| Crystal | Symmetry | Method | Result |
|---|---|---|---|
| AcF3 | Pmmn | PBEsol | unit cell volume (Z = 2) 107.5 Å³ |
| NiSe2 | P2/m | r2SCAN+rVV10 | conventional cell volume 322.6 Å³; number of formula units Z 6 |